DFT results

Within r2SCAN+rVV10, the Ti3InN (100)/Al (100) interface is found to have a W_sep of 2.49 J/m², a shortest film–substrate distance of 2.09 Å and a V_CPD of -0.678 eV.
Within LDA, ordered In0.2Al0.8P0.2As0.8 in R3m is found to have a computed smallest valence-to-conduction band gap at the same k-point of 1.033 eV.